DFT results

We ran r2SCAN on Ta4ZnSiC2 in P-6m2 and found that its position of the reflectivity dip is 400 nm and its reflectance at the local minimum of the reflection spectrum is 42 %.

We ran r2SCAN on Ti6InSb2 in P-62m and found that its position of the reflectivity dip is 520 nm and its reflectance at the local minimum of the reflection spectrum is 47 %.

When MoRh3Zn2 in P4/mmm is calculated with r2SCAN, the position of the reflectivity dip is 460 nm and the reflectance at the local minimum of the reflection spectrum is 56 %.

When SrAg2Zn4 in I4/mmm is calculated with r2SCAN, the position of the reflectivity dip is 580 nm and the reflectance at the local minimum of the reflection spectrum is 50 %.